## cubic Ra6ThO8 [#225]
r²SCAN results
calculated bandgap: 2.71 eV